DFT results

## BPd₃Pt (Immm)
r2SCAN results
E_hull: 0.0 meV/atom
crystal binding energy relative to isolated atoms: 5.07 eV atom⁻¹
density of states at the Fermi energy: 0.31 per eV per atom
band value of the electronic specific heat coefficient: 3.65 mJ/(mol K²)
crystal density: 12.66 g/cm^3
ΔEf with SOC: -0.228 eV atom⁻¹

## HfPtVS6 (P-31c)
PBEsol+DMFT results
electronic specific heat coefficient: 54.126 mJ/(mol K²)

## Au₄BaIn₂Mg (R3̄m)
r2SCAN results
E_hull: 61 meV/atom
crystal binding energy relative to isolated atoms: 3.32 eV atom⁻¹
density of states at the Fermi energy: 0.44 per eV per atom
band value of the electronic specific heat coefficient: 8.32 mJ/(mol K²)
crystal density: 10.52 g/cm^3
ΔEf with SOC: -0.542 eV atom⁻¹

## C₂NiU (P4/nmm)
r2SCAN results
E_hull: 20 meV/atom
crystal binding energy relative to isolated atoms: 6.54 eV atom⁻¹
density of states at the Fermi energy: 0.28 per eV per atom
band value of the electronic specific heat coefficient: 2.64 mJ/(mol K²)
crystal density: 11.85 g/cm^3
ΔEf with SOC: -0.236 eV atom⁻¹

## AgBa₂N (Cmcm)
r2SCAN+rVV10 results
E_hull: 46 meV/atom
crystal binding energy relative to isolated atoms: 3.58 eV atom⁻¹
density of states at the Fermi energy: 0.06 per eV per atom
band value of the electronic specific heat coefficient: 0.60 mJ/(mol K²)
crystal density: 5.98 g/cm^3

## GdSbSe (P4/nmm)
r2SCAN+rVV10 results
E_hull: 0.0 meV/atom
crystal binding energy relative to isolated atoms: 4.83 eV atom⁻¹
density of states at the Fermi energy: 0.017 per eV per atom
band value of the electronic specific heat coefficient: 0.12 mJ/(mol K²)
crystal density: 7.77 g/cm^3
ΔEf with SOC: -1.565 eV atom⁻¹

## AlNb₁₄Sn (P4/mmm)
r2SCAN results
E_hull: 55 meV/atom
crystal binding energy relative to isolated atoms: 6.12 eV atom⁻¹
density of states at the Fermi energy: 0.97 per eV per atom
band value of the electronic specific heat coefficient: 36.6 mJ/(mol K²)
crystal density: 8.28 g/cm^3
ΔEf with SOC: -0.068 eV atom⁻¹

## Ba₃Bi₄Sc₂ (C2/m)
r2SCAN+rVV10 results
vib. entropy (50 K): 101.7 J/(mol K)
vib. entropy (100 K): 215.1 J/(mol K)
vib. entropy (200 K): 355.5 J/(mol K)
vib. entropy (298 K): 441.9 J/(mol K)
vib. entropy (600 K): 596.7 J/(mol K)
vib. entropy (1000 K): 711.0 J/(mol K)

## Al₂CS (P4̄m2)
r2SCAN results
heat capacity Cv at 50 K: 4.8 J/(mol K)
heat capacity Cv at 100 K: 23.2 J/(mol K)
heat capacity Cv at 200 K: 55.2 J/(mol K)
heat capacity Cv at 298 K: 72.8 J/(mol K)
heat capacity Cv at 600 K: 91.2 J/(mol K)
heat capacity Cv at 1000 K: 96.4 J/(mol K)

## Fe3B2 (Immm)
PBEsol+DMFT results
electronic specific heat coefficient: 55.45 mJ/(mol K²)

## AgAuF₆ (R3̄)
r2SCAN results
vib. entropy (50 K): 42.4 J/(mol K)
vib. entropy (100 K): 96.0 J/(mol K)
vib. entropy (200 K): 185.6 J/(mol K)
vib. entropy (298 K): 250.4 J/(mol K)
vib. entropy (600 K): 379.2 J/(mol K)
vib. entropy (1000 K): 478.4 J/(mol K)

## Ge₄Ni₄ScTi₂ (Immm)
r2SCAN results
E_hull: 29 meV/atom
crystal binding energy relative to isolated atoms: 4.99 eV atom⁻¹
density of states at the Fermi energy: 0.65 per eV per atom
band value of the electronic specific heat coefficient: 16.8 mJ/(mol K²)
crystal density: 7.15 g/cm^3

## Fe2Ni (C2/m)
r2SCAN results
E_hull: 38 meV/atom
crystal binding energy relative to isolated atoms: 4.70 eV atom⁻¹
density of states at the Fermi energy: 0.59 per eV per atom
band value of the electronic specific heat coefficient: 4.17 mJ/(mol K²)
crystal density: 8.21 g/cm^3

## AlAu₂Ti₃ (P4/mmm)
r2SCAN results
E_hull: 64 meV/atom
crystal binding energy relative to isolated atoms: 4.52 eV atom⁻¹
density of states at the Fermi energy: 0.56 per eV per atom
band value of the electronic specific heat coefficient: 7.98 mJ/(mol K²)
crystal density: 9.37 g/cm^3
ΔEf with SOC: -0.467 eV atom⁻¹

## TaNi2Si2 (Fmmm)
PBEsol+DMFT results
electronic specific heat coefficient: 4.975 mJ/(mol K²)

## Cd₂GaPt₃ (R3̄m)
r2SCAN results
E_hull: 0.0 meV/atom
crystal binding energy relative to isolated atoms: 4.18 eV atom⁻¹
density of states at the Fermi energy: 0.23 per eV per atom
band value of the electronic specific heat coefficient: 3.24 mJ/(mol K²)
crystal density: 14.23 g/cm^3
ΔEf with SOC: -0.477 eV atom⁻¹